Calculated properties

tetragonal MoGe2 was studied in GGA-PBEsol, where its resistivity–mean free path product in the basal plane equals 52.44 10⁻¹⁶ Ω m² and its ρ0 × λ (∥ c) equals 21.31 10⁻¹⁶ Ω m².